| Compound | Space group | Theory | Ti–C nearest-neighbor distance [Å] | Ti–P nearest-neighbor distance [Å] | Ti–Sn nearest-neighbor distance [Å] |
|---|---|---|---|---|---|
| Ti$_{4}$SnC$_{2}$P | P-6m2, No. 187 | r²SCAN | 2.13 | 2.50 | 2.96 |